Task: estimate the r²SCAN result for a neutral N interstitial in CrNi<sub>14</sub>Cu (P4/mmm, tetragonal) (32-atom cell).
Answer: N(E) within ~0.4 eV of E<sub>F</sub> 1.121 states/eV per atom, spin polarisation in the vicinity of the Fermi level -48.97 %, total spin moment m<sub>s</sub> of the cell 22.1 Bohr magnetons and maximum local spin moment 2.632 Bohr magnetons